Simulation summary

Cs2TeO2F4 (C2/m, no. 12) by r2SCAN -> conventional cell volume 348.7 Å³, number of formula units Z 2
sulvanite-type Cu3TaS4 (P-43m) by HSE06 -> cell volume 173.7 Å³, number of atoms in the cell 8, volume per atom 21.71 Å³